DFT results

Formula; Symmetry; System; Theory; Mean isomer shift against InSb [mm/s]
Ba2RhCuSb2; P-6m2; 121Sb Mössbauer spectrum; r2SCAN+rVV10; 1.50
Rh4GeSb3; Pm; 121Sb Mössbauer spectroscopy; r²SCAN; 1.18
TmCuSb2; P4/nmm; 121Sb Mössbauer spectroscopy; r²SCAN; 0.19